Calculated properties

Cs₄La₃USe₈ [R3̄m, No. 166] by r2SCAN+rVV10 → minimum uranium–selenium bond distance d_min 2.99 angstrom, minimum lanthanum–selenium bond distance d_min 3.03 angstrom, minimum cesium–selenium bond distance d_min 3.61 angstrom
NiRhSn2 [Pmc21] by r2SCAN → minimum nickel–tin bond distance d_min 2.54 angstrom, minimum rhodium–tin bond distance d_min 2.62 angstrom